1. Ag2MgGeTe4 [Pmn21, orthorhombic], temperature: 300: Boltzmann equation in r²SCAN mean lattice thermal conductivity at 300 K by the Boltzmann equation in r2SCAN 0.88 W/(m K), lattice thermal conductivity in its worst direction at 300 K by the Boltzmann equation in r2SCAN 0.76 W/(m K), ratio of the best direction's lattice thermal conductivity to the worst's at 300 K by the Boltzmann equation in r2SCAN 1.33, mean width of the phonons, as a share of their frequency, at 300 K by the Boltzmann equation in r2SCAN 4.04 %, share of the lattice thermal conductivity that is tunnelling between modes at 300 K by the Boltzmann equation in r2SCAN 10.97 %
2. Cu3SnP7 [P21/m], temperature: 300: Boltzmann equation in r²SCAN mean lattice thermal conductivity at 300 K by the Boltzmann equation in r2SCAN 2.97 W/(m K), lattice thermal conductivity in its worst direction at 300 K by the Boltzmann equation in r2SCAN 2.43 W/(m K), ratio of the best direction's lattice thermal conductivity to the worst's at 300 K by the Boltzmann equation in r2SCAN 1.49, mean width of the phonons, as a share of their frequency, at 300 K by the Boltzmann equation in r2SCAN 1.42 %, share of the lattice thermal conductivity that is tunnelling between modes at 300 K by the Boltzmann equation in r2SCAN 5.32 %